Calculated properties

When VN (space group Fm-3m) is calculated with DFT-PBE, the unit-cell volume is 69.88 Å³ and the number of formula units Z is 4.